DFT results

Task: estimate the PBEsol result for CsHF (C2/m) (remark: without LO-TO splitting).
Answer: maximum zone-center phonon frequency (no LO-TO splitting) 4047 1/cm

Q: What does r2SCAN give for half-Heusler BiLuNi (F-43m) (remark: without LO-TO splitting)?
A: The maximum zone-center phonon frequency (no LO-TO splitting) is 177 1/cm.

Q: What does r2SCAN give for InGaPBi (Cc) (remark: without LO-TO splitting)?
A: The maximum zone-center phonon frequency (no LO-TO splitting) is 338 1/cm.

Q: What does HSE06 give for SSnTe (I212121) (-3% uniaxial strain along [100]) (remark: without LO-TO splitting)?
A: The maximum zone-center phonon frequency (no LO-TO splitting) is 337 1/cm.

Experimentally, BeO (bromellite, P63mc) at ambient pressure has a highest zone-centre phonon of 1097 cm⁻¹ (Raman).
Q: What does PBEsol give for BeO (P42/mnm) (at 10 GPa) (remark: without LO-TO splitting)?
A: The maximum zone-center phonon frequency (no LO-TO splitting) is 1001 1/cm.

Task: estimate the r2SCAN result for CSn7 (Pm) (+5.4% shear strain between [001] and [010]) (remark: without LO-TO splitting).
Answer: maximum zone-center phonon frequency (no LO-TO splitting) 523 1/cm

Q: What does r2SCAN give for BiF4Li (I41/a) (remark: without LO-TO splitting)?
A: The maximum zone-center phonon frequency (no LO-TO splitting) is 448 1/cm.

Task: estimate the r2SCAN result for BaCa2Ge3O9 (P-1) (remark: without LO-TO splitting).
Answer: maximum zone-center phonon frequency (no LO-TO splitting) 856 1/cm